Computed values

Q: What does r²SCAN+U give for cerium scandate (CeScO3) (space group Pnma)?
A: The volume is 13.2 Å³/atom.

Task: estimate the DFT-r2SCAN result for a random solid solution of GaN0.964As0.036 (space group F-43m).
Answer: volume 11.7 Å³/atom

Q: What does PET-OMat-S (machine-learned potential) give for In3Sn (space group I4/mmm)?
A: The volume is 27.7 Å³/atom.

Q: What does DFT (LDA) give for TaVNi6 (space group Cmmm)?
A: The volume is 10.9 Å³/atom.